First-principles data

ErNi3Al9 (R32) by r²SCAN → mean Bader charge (Er) 1.40 e, mean Bader charge (Ni) -3.86 e, mean Bader charge (Al) 1.19 e
ytterbium selenide (YbSe2) (P4/nmm, tetragonal) by r²SCAN → mean Bader charge (Yb) 1.72 e, mean Bader charge (Se) -0.86 e
intermetallic MgHf2Zr2 (C2/c, monoclinic) by r²SCAN → mean Bader charge (Mg) 1.39 e, mean Bader charge (Hf) -0.78 e, mean Bader charge (Zr) 0.08 e
CaFe6Ge6 (P6/mmm) by r²SCAN → mean Bader charge (Ca) 1.28 e, mean Bader charge (Fe) 0.15 e, mean Bader charge (Ge) -0.37 e
intermetallic ScZrCuGa (F-43m, cubic) by r²SCAN → mean Bader charge (Sc) 1.45 e, mean Bader charge (Zr) 1.17 e, mean Bader charge (Cu) -1.11 e, mean Bader charge (Ga) -1.50 e
spinel NiRh2S4 by r²SCAN → mean Bader charge (Ni) 0.58 e, mean Bader charge (Rh) 0.60 e, mean Bader charge (S) -0.44 e
ZrFePt2 (I4/mmm) by r²SCAN → mean Bader charge (Zr) 1.78 e, mean Bader charge (Fe) 0.38 e, mean Bader charge (Pt) -1.08 e
Ca3Mg5Ag (P-62m) by r²SCAN → mean Bader charge (Ca) 1.27 e, mean Bader charge (Mg) -0.21 e, mean Bader charge (Ag) -2.76 e
rhabdophane-type yttrium(III) phosphate by r²SCAN → mean Bader charge (Y) 2.37 e, mean Bader charge (P) 3.89 e, mean Bader charge (O) -1.56 e
magnesium antimonide (Mg15Sb) (P-6m2, hexagonal) by r²SCAN → mean Bader charge (Sb) -2.70 e
K8CaSe6 (I-42m) by r2SCAN+rVV10 → mean Bader charge (K) 0.77 e, mean Bader charge (Ca) 1.48 e, mean Bader charge (Se) -1.28 e
intermetallic MnFe2Ir (P4/mmm, tetragonal) by r²SCAN → mean Bader charge (Mn) 0.70 e, mean Bader charge (Fe) 0.30 e, mean Bader charge (Ir) -1.29 e